First-principles data

| formula | symmetry | theory | result |
|---|---|---|---|
| SrInNbO5 | C2/c | DFT-r2SCAN | average Bader charge of Sr 1.67 e; average Bader charge of In 1.88 e; average Bader charge of Nb 2.92 e; average Bader charge of O -1.29 e |
| Co2FeNi3 | P4/mmm | DFT-PBEsol | aggregate compressional wave velocity VP 6.411 km/s; polycrystalline shear wave velocity 3.506 km/s; θD^el 531.2 K |